Calculated properties

We ran DFT-PBEsol on a neutral V vacancy (site 1 of 2) in CaHfV2O8 (I-4m2) (36-atom cell) (remark: doubtful: two programs disagree under PBEsol) and found that its largest local spin magnetic moment μ_spin is 0.758 μ_B. In the lab, Bi2CuO4 (P4/ncc) shows an ordered moment of 0.63 μB (for Cu, very low temperature). When kusachiite (copper bismuthate) is calculated with r²SCAN+D3(BJ)-ATM (remark: not the ground state), the largest local spin magnetic moment μ_spin is 0.634 μ_B. When Mo1 O4 Zr1(100) (Cmmm) (film thickness 10.0 Å) is calculated with HISS, the largest local spin magnetic moment μ_spin is 1.580 μ_B. We ran r²SCAN+D3(BJ)-ATM on LiPVO4F (P-1) and found that its largest local spin magnetic moment μ_spin is 1.659 μ_B.